Simulation summary

crystal; symmetry; case; method; remark; result
CaSr2BN3; P4/mmm; holes; r²SCAN + SOC; -; "(S²σ/τ)_max at T = 300 K 14 ×10¹⁰ W/(m K² s); (S²σ/τ)_max at T = 600 K 27 ×10¹⁰ W/(m K² s); (S²σ/τ)_max at T = 900 K 39 ×10¹⁰ W/(m K² s)"
GaScZnO4; R3m; holes; r²SCAN + SOC; -; "(S²σ/τ)_max at T = 300 K 12 ×10¹⁰ W/(m K² s); (S²σ/τ)_max at T = 600 K 25 ×10¹⁰ W/(m K² s); (S²σ/τ)_max at T = 900 K 37 ×10¹⁰ W/(m K² s)"
SnAg2TeS2; Imm2; electrons as charge carriers; HSE06 + SOC; -; "(S²σ/τ)_max at T = 300 K 5.3 ×10¹⁰ W/(m K² s); (S²σ/τ)_max at T = 600 K 18 ×10¹⁰ W/(m K² s); (S²σ/τ)_max at T = 900 K 32 ×10¹⁰ W/(m K² s)"
In3Cs2; I4/mmm; electrons as charge carriers; r²SCAN + SOC; The undoped crystal's own electrons and holes change the coefficient by 10 μV/K or more up to 10¹⁹ per cm³ at 300 K, up to 10¹⁹ at 600 K and up to 10²⁰ at 900 K, and the second set's often at heavier doping and lower temperature too. Those values hang on the overlap, and on giving electrons and holes the same relaxation time. r2SCAN can close a real gap. HSE06 gives these bands a gap of 0.16 eV; "(S²σ/τ)_max at T = 300 K 4.1 ×10¹⁰ W/(m K² s); (S²σ/τ)_max at T = 600 K 8.5 ×10¹⁰ W/(m K² s); (S²σ/τ)_max at T = 900 K 16 ×10¹⁰ W/(m K² s)"
La2Al4O9; Pbam; electrons; HSE06 + SOC; -; "(S²σ/τ)_max at T = 300 K 5.5 ×10¹⁰ W/(m K² s); (S²σ/τ)_max at T = 600 K 12 ×10¹⁰ W/(m K² s); (S²σ/τ)_max at T = 900 K 15 ×10¹⁰ W/(m K² s)"
cubic Pb2ScTaO6; Fm-3m; electrons; r²SCAN + SOC; -; "(S²σ/τ)_max at T = 300 K 7.4 ×10¹⁰ W/(m K² s); (S²σ/τ)_max at T = 600 K 20 ×10¹⁰ W/(m K² s); (S²σ/τ)_max at T = 900 K 36 ×10¹⁰ W/(m K² s)"
KLiTe; P4/nmm; electrons; HSE06 + SOC; -; "maximum PF/τ at 600 K with a Seebeck coefficient of at least 100 μV/K in magnitude 5.7 ×10¹⁰ W/(m K² s); maximum PF/τ at 900 K with a Seebeck coefficient of at least 100 μV/K in magnitude 12 ×10¹⁰ W/(m K² s)"
Ag3CuIn4Te8; P-4; electrons; HSE06 + SOC; -; "maximum PF/τ at 600 K with a Seebeck coefficient of at least 100 μV/K in magnitude 2.9 ×10¹⁰ W/(m K² s); maximum PF/τ at 900 K with a Seebeck coefficient of at least 100 μV/K in magnitude 6.8 ×10¹⁰ W/(m K² s)"
calcium pyroniobate; P21; holes; r²SCAN + SOC; The holes are so heavy that they may hop rather than move in bands, which the calculation assumes; (S²σ/τ)_max at T = 300 K 4.4 ×10¹⁰ W/(m K² s)
RbPrS2; R-3m; holes; r²SCAN + SOC; -; maximum PF/τ at 300 K with a Seebeck coefficient of at least 100 μV/K in magnitude 7.1 ×10¹⁰ W/(m K² s)
SnGeO4; Cmmm; electrons as charge carriers; r²SCAN + SOC; -; "(S²σ/τ)_max at T = 300 K 2.0 ×10¹⁰ W/(m K² s); (S²σ/τ)_max at T = 600 K 5.5 ×10¹⁰ W/(m K² s); (S²σ/τ)_max at T = 900 K 9.8 ×10¹⁰ W/(m K² s)"
ZnN2H6Se4; P21; holes; r²SCAN + SOC; The undoped crystal's own electrons and holes change the coefficient by 10 μV/K or more up to 10¹⁸ per cm³ at 900 K, and the second set's often at heavier doping and lower temperature too. Those values hang on the gap, and on giving electrons and holes the same relaxation time. r2SCAN usually makes a gap too narrow. HSE06 gives these bands a gap of 1.80 eV; "(S²σ/τ)_max at T = 300 K 11 ×10¹⁰ W/(m K² s); (S²σ/τ)_max at T = 600 K 19 ×10¹⁰ W/(m K² s); (S²σ/τ)_max at T = 900 K 20 ×10¹⁰ W/(m K² s)"
K2GeSe3; P-1; holes; r²SCAN + SOC; -; "(S²σ/τ)_max at T = 300 K 13 ×10¹⁰ W/(m K² s); (S²σ/τ)_max at T = 600 K 16 ×10¹⁰ W/(m K² s); (S²σ/τ)_max at T = 900 K 15 ×10¹⁰ W/(m K² s)"
Ca2PO3N; Pnma; electrons as charge carriers; r²SCAN + SOC; -; maximum PF/τ at 300 K with a Seebeck coefficient of at least 100 μV/K in magnitude 3.2 ×10¹⁰ W/(m K² s)
tellurium(IV) oxide; P-1; electrons as charge carriers; HSE06 + SOC; -; "(S²σ/τ)_max at T = 300 K 18 ×10¹⁰ W/(m K² s); (S²σ/τ)_max at T = 600 K 31 ×10¹⁰ W/(m K² s); (S²σ/τ)_max at T = 900 K 37 ×10¹⁰ W/(m K² s)"
Ba3Si4P6; P21/m; electrons; HSE06 + SOC; -; "(S²σ/τ)_max at T = 300 K 5.9 ×10¹⁰ W/(m K² s); (S²σ/τ)_max at T = 600 K 17 ×10¹⁰ W/(m K² s); (S²σ/τ)_max at T = 900 K 29 ×10¹⁰ W/(m K² s)"
Ruddlesden–Popper Sr3Ti2O7; I4/mmm; holes; HSE06 + SOC; -; "(S²σ/τ)_max at T = 600 K 32 ×10¹⁰ W/(m K² s); (S²σ/τ)_max at T = 900 K 47 ×10¹⁰ W/(m K² s)"
Zn4B6O12Se; I-43m; electrons; HSE06 + SOC; -; "(S²σ/τ)_max at T = 300 K 2.8 ×10¹⁰ W/(m K² s); (S²σ/τ)_max at T = 600 K 7.8 ×10¹⁰ W/(m K² s); (S²σ/τ)_max at T = 900 K 14 ×10¹⁰ W/(m K² s)"
RhAsO4; I41md; electrons as charge carriers; HSE06 + SOC; -; "(S²σ/τ)_max at T = 300 K 3.4 ×10¹⁰ W/(m K² s); (S²σ/τ)_max at T = 600 K 9.4 ×10¹⁰ W/(m K² s); (S²σ/τ)_max at T = 900 K 17 ×10¹⁰ W/(m K² s)"
vanadium diphosphide; C2/m; holes; r²SCAN + SOC; The undoped crystal's own electrons and holes change the coefficient by 10 μV/K or more up to 10²¹ per cm³ at 300 K, up to 10²¹ at 600 K and up to 10²¹ at 900 K, and the second set's often at heavier doping and lower temperature too. Those values, of which some even have their sign reversed, hang on the overlap, and on giving electrons and holes the same relaxation time. r2SCAN can close a real gap. HSE06 gives these bands no gap; "(S²σ/τ)_max at T = 300 K 4.3 ×10¹⁰ W/(m K² s); (S²σ/τ)_max at T = 600 K 12 ×10¹⁰ W/(m K² s); (S²σ/τ)_max at T = 900 K 13 ×10¹⁰ W/(m K² s)"
brucite Mg(OH)2; P-3m1; holes; HSE06 + SOC; -; "(S²σ/τ)_max at T = 300 K 20 ×10¹⁰ W/(m K² s); (S²σ/τ)_max at T = 600 K 45 ×10¹⁰ W/(m K² s); (S²σ/τ)_max at T = 900 K 64 ×10¹⁰ W/(m K² s)"
Mg6ZrS8; Fm-3m; holes; r²SCAN + SOC; -; "(S²σ/τ)_max at T = 300 K 18 ×10¹⁰ W/(m K² s); (S²σ/τ)_max at T = 600 K 46 ×10¹⁰ W/(m K² s); (S²σ/τ)_max at T = 900 K 65 ×10¹⁰ W/(m K² s)"
InAgTeS4; Imma; electrons as charge carriers; HSE06 + SOC; -; "(S²σ/τ)_max at T = 300 K 5.2 ×10¹⁰ W/(m K² s); (S²σ/τ)_max at T = 600 K 15 ×10¹⁰ W/(m K² s); (S²σ/τ)_max at T = 900 K 25 ×10¹⁰ W/(m K² s)"
GeSi2O6; C2/c; electrons as charge carriers; r²SCAN + SOC; -; "(S²σ/τ)_max at T = 300 K 3.1 ×10¹⁰ W/(m K² s); (S²σ/τ)_max at T = 600 K 8.6 ×10¹⁰ W/(m K² s); (S²σ/τ)_max at T = 900 K 15 ×10¹⁰ W/(m K² s)"